Computed values

Calculations on trigonal Hf2ScN3 (P-3m1) with DFT-PBEsol yield an ωln of 32.1 meV, a clean-limit London penetration depth of 34 nm, a coherence length ξ of the defect-free superconductor of 404 nm, a relative width of the superconducting gap distribution on the Fermi surface of 49 % and a λep⟨(ħω)²⟩ of 958 meV².
Calculations on monoclinic Mo4TiN3 (P2_1/m) with DFT-PBEsol yield an ωln of 19.8 meV, a clean-limit London penetration depth of 69 nm, a coherence length ξ of the defect-free superconductor of 27 nm, a relative width of the superconducting gap distribution on the Fermi surface of 36 % and a λep⟨(ħω)²⟩ of 751 meV².